Calculated properties

We ran r2SCAN on a (10-1)-oriented K4Mo2O6S2·3H2O surface (#15) (terminated by a half-occupied layer of O over a half-occupied layer of H, a half-occupied layer of O, O, H, a half-occupied layer of H, MoO, H, a half-occupied layer of O and K) and found that its outward displacement of the outermost O atoms relative to the slab centre is -0.14 Å.

We ran r2SCAN on the (001) surface of PuSn2 (I41/amd) (ending in Sn over Pu) and found that its outward displacement of the outermost Sn atoms relative to the slab centre is -0.16 Å.

When a (100)-oriented TaMo2B2 surface (#127) (terminated by Mo over B) is calculated with r2SCAN, the outward displacement of the outermost Mo atoms relative to the slab centre is -0.24 Å.

When a (001)-oriented Ca2FeGaO5 surface (#62) (terminated by 2 O over O) is calculated with r²SCAN+U, the outward displacement of the outermost O atoms relative to the slab centre is -0.33 Å.

When the (510) surface of Ni3Pd7 (C2/m) (ending in Ni3Pd7 over Ni3Pd7) is calculated with r2SCAN, the outward displacement of the outermost Ni atoms relative to the slab centre is -0.09 Å.

When a (0001)-oriented HoAu3Al7 surface (#167) (terminated by a half-occupied layer of Ho over 3 Al) is calculated with r2SCAN, the outward displacement of the outermost Ho atoms relative to the slab centre is -0.22 Å.

We ran r2SCAN on a (100)-oriented palladium(II) disulfate surface (#14) (terminated by Pd over a half-occupied layer of O and O) and found that its outward displacement of the outermost Pd atoms relative to the slab centre is -1.34 Å.

When a (111)-oriented SrV4O9 surface (#85) (terminated by O (out of VO2) over O (out of VO2), VO (out of VO2), O, VO (out of VO2) and O) is calculated with r²SCAN+U, the outward displacement of the outermost O atoms relative to the slab centre is -0.52 Å.

When a (110)-oriented ordered Ba1.5Ca0.5Sn surface (#72) (terminated by a half-occupied layer of Ba over Ba) is calculated with r2SCAN, the outward displacement of the outermost Ba atoms relative to the slab centre is -0.08 Å.

When the (10-11) surface of YCo5 (P6/mmm) (ending in half a plane of Co over Co and YCo2) is calculated with r2SCAN, the outward displacement of the outermost Co atoms relative to the slab centre is -0.11 Å.

We ran r2SCAN on a (110)-oriented EuNiGe2 surface (#63) (terminated by Eu over Ge) and found that its outward displacement of the outermost Eu atoms relative to the slab centre is -0.13 Å.

When the (11-21) surface of CaMnTeO6 (P312) (ending in half a plane of O over half a plane of CaO2, half a plane of O and MnTe) is calculated with r²SCAN+U, the outward displacement of the outermost O atoms relative to the slab centre is 0.00 Å.

We ran r2SCAN on a (10-14)-oriented trilead diarsenate surface (#166) (terminated by O over 2 O, As and Pb) and found that its outward displacement of the outermost O atoms relative to the slab centre is -0.62 Å.

We ran r2SCAN on a (20-21)-oriented ordered Ge0.75Si0.25O2 surface (#154) (terminated by O over 3 O) and found that its outward displacement of the outermost O atoms relative to the slab centre is -0.43 Å.

When the (010) surface of Ag2CdSiSe2S2 (Fmm2) (ending in half a plane of Ag over Se) is calculated with r2SCAN, the outward displacement of the outermost Ag atoms relative to the slab centre is -0.81 Å.

When a (110)-oriented full-Heusler Fe2NbAl surface (#225) (terminated by Fe2NbAl over Fe2NbAl) is calculated with r2SCAN, the outward displacement of the outermost Fe atoms relative to the slab centre is -0.14 Å, the outward displacement of the outermost Nb atoms relative to the slab centre is 0.01 Å and the outward displacement of the outermost Al atoms relative to the slab centre is 0.08 Å.

When a (110)-oriented antiperovskite Mn3PdN surface (#221) (terminated by a half-occupied layer of Mn over MnPdN) is calculated with r2SCAN, the outward displacement of the outermost Mn atoms relative to the slab centre is -0.09 Å.

When a (011)-oriented CsCN5 surface (#14) (terminated by N over CsN) is calculated with r2SCAN, the outward displacement of the outermost N atoms relative to the slab centre is 0.03 Å.

We ran r2SCAN on the (0001) surface of LaGaN (R-3m) (ending in N over La) and found that its outward displacement of the outermost N atoms relative to the slab centre is -0.04 Å.

When the (111) surface of C15 LaPt2 (Fd-3m) (ending in half a plane of Pt over La) is calculated with r2SCAN, the outward displacement of the outermost Pt atoms relative to the slab centre is -0.08 Å.

We ran r2SCAN on a (101)-oriented Eu2Ge surface (#62) (terminated by Ge over Eu) and found that its outward displacement of the outermost Ge atoms relative to the slab centre is -0.23 Å.

We ran r²SCAN+U on a (01-12)-oriented CrMoF6 surface (#148) (terminated by F over 2 F) and found that its outward displacement of the outermost F atoms relative to the slab centre is -0.13 Å.

When the (100) surface of BaB4O7 (Pnma) (ending in 2 O over 2 B) is calculated with r2SCAN, the outward displacement of the outermost O atoms relative to the slab centre is -0.15 Å.

We ran r2SCAN on a (110)-oriented C15 Laves phase BaPt2 surface (terminated by a half-occupied layer of Pt over BaPt) and found that its outward displacement of the outermost Pt atoms relative to the slab centre is -0.27 Å.